## Hf2TiS6 in C2/m
r²SCAN+D3(BJ) results
cell volume V (Z = 2): 383.7 Å³
volume per atom: 21.32 Å³

## defect chalcopyrite Ga<sub>2</sub>HgS<sub>4</sub>
r²SCAN+rVV10 results
cell volume V: 313.3 Å³
number of formula units Z: 2

## Nb<sub>2</sub>O<sub>8</sub>VW in Pm
PBEsol results
cell volume V (Z = 1): 132.5 Å³

## O<sub>2</sub>Si in Imma
non-SCC DFTB (tight binding) results
cell volume V (Z = 8): 428.8 Å³